DFT results

r²SCAN predicts that RbKC2 (P-1) has an energy relative to the Pmmn order of 24.95 meV/atom.